With r²SCAN, we obtain for the 193Ir Mössbauer effect in HfVIr (Imma, no. 74) an isomer shift against Ir metal (Ir) of 1.68 mm/s. Calculations on NiPt3Al8 (Pm-3m, no. 221) with EAM (force field) yield a lowest optical phonon at the zone centre (negative if imaginary) of 15.39 cm⁻¹. With r²SCAN, we obtain for calcium disulfate (P-1, no. 2) an elastic constant (C44) of 15.9 GPa, an elastic constant (C55) of 25.4 GPa, an elastic constant (C66) of 11.1 GPa, an elastic constant (C14) of -4.0 GPa, an elastic constant (C15) of 2.3 GPa and an elastic constant (C16) of -7.9 GPa. Calculations on Sc4Rh2CuZn (R-3m, no. 166) with r²SCAN yield a permittivity at 633 nm (ε1) of -1.0 and a permittivity at 633 nm (ε2) of 8.3. Calculations on niobium(111) on lead bromide (001) with r²SCAN+rVV10 with HSE06 band edges (remark: this method failed a lab check: a barrier's change between two metals on one substrate) yield an electron barrier of 0.475 eV and a hole barrier of 3.04 eV. Measurements on BeO (P63mc) find a refractive index of 1.719 (hexagonal, 293 K) and a size of the birefringence of 0.015 (bromellite, at 589 nm). With r²SCANh, we obtain for wurtzite beryllium monoxide (remark: of the electrons alone, at long wavelengths) a refractive index of 1.70 and a birefringence of 0.0158. With r²SCAN, we obtain for Mg2Pd3Zn3 (Pmmm, no. 47) an elastic constant (C44) of 72.9 GPa, an elastic constant (C55) of 68.9 GPa and an elastic constant (C66) of 35.2 GPa. Calculations on Gd2S3-type Sc2O3 (Pnma) with r²SCAN yield an electron effective mass of 0.88 electron masses. Calculations on YMo2N5 (C2) with r²SCAN+rVV10 yield a volume of 10.7 Å³ per atom. Calculations on Pb3O4 (P42/mbc) (-3.6% uniaxial strain along [110], other dimensions held) with r²SCAN yield an electron effective mass of 0.37 electron masses. Calculations on holes in the valence band of antimony selenide iodide (Pnma, no. 62) with r²SCAN + spin-orbit coupling (remark: The undoped crystal's own electrons and holes change the coefficient by 10 μV/K or more up to 10¹⁸ per cm³ at 900 K, and the second set's often at heavier doping and lower temperature too. Those values hang on the gap, and on giving electrons and holes the same relaxation time. r2SCAN usually makes a gap too narrow. HSE06 gives these bands a gap of 1.81 eV) yield a Seebeck coefficient at 300 K (doping 1e+18 per cm³) of 689 μV/K, a Seebeck coefficient at 300 K (doping 1e+19 per cm³) of 491 μV/K, a Seebeck coefficient at 300 K (doping 1e+20 per cm³) of 294 μV/K and a Seebeck coefficient at 300 K (doping 1e+21 per cm³) of 106 μV/K. With AM05, we obtain for CaAu3Ga (I4mm, no. 107) a density of states within about 0.4 eV of the Fermi level of 0.381 states/eV per atom.